{"compound": "Cs2NaAlCl6", "space_group": "Fm-3m", "method": "hybrid DFT (HSE06)", "calculated electronic band gap [eV]": 5.58}